P-6m2 WN (10-10) deposited on Pnma CaZrO3 (010), lattice match 2; r2SCAN+rVV10; d_min (film–substrate): 2.18 angstrom; potential step due to the interface dipole: 2.16 eV
P6_3/mmc Nb2AlC (0001) deposited on Pnma BeAl2O4 (100); r2SCAN+rVV10; d_min (film–substrate): 2.36 angstrom; potential step due to the interface dipole: 1.43 eV
Fm-3m Pt (111) deposited on I4_1/a ZrGeO4 (001); r2SCAN+rVV10; d_min (film–substrate): 2.09 angstrom; potential step due to the interface dipole: 0.849 eV
Pnma PtGe (001) deposited on I-42m Cu2CdSiTe4 (103); r2SCAN+rVV10; d_min (film–substrate): 2.39 angstrom; potential step due to the interface dipole: -0.01 eV
P6_3/mmc Ti (10-10) deposited on Fm-3m CaS (100); r2SCAN+rVV10; d_min (film–substrate): 2.49 angstrom; potential step due to the interface dipole: 1.69 eV
Fdd2 PtF4 (010) deposited on Cmc2_1 Si2N2O (100), lattice match 3; r2SCAN+rVV10; d_min (film–substrate): 1.57 angstrom
Pnma LaInO3 (110) deposited on P3_121 GeO2 (10-10); r2SCAN+rVV10; d_min (film–substrate): 1.74 angstrom
Pm-3m NdHg (111) deposited on P-3m1 ZrS2 (0001); r2SCAN+rVV10; d_min (film–substrate): 2.71 angstrom; potential step due to the interface dipole: -2.77 eV